Computed values

r²SCAN with HSE06's shift run on a-Al₂O₃-HfO₂-SiO₂ (molar ratio 43.9:48.9:7.2) (remark: a learned potential made the glass) finished: calculated Tauc gap energy ET = 6.046 eV, RI at 633 nm = 1.831
LDA run on Li₂AgAsS₄ (I-42m) finished: hole effective mass (harmonic mean over directions) = 1.313 m₀